Formula  Space group  Method  Fröhlich hole–LO-phonon coupling constant α  Mean longitudinal optical phonon energy ħω_LO [meV]  ε_∞ (polaron model input)
palladium(II) diphosphate  #15  r2SCAN meta-GGA  3.19  84  4.41